Pt3Ag5 [R-3m] by OFR2 -> unit cell volume (hexagonal axes) 382.8 Å³, number of formula units Z 3, volume per atom 15.95 Å³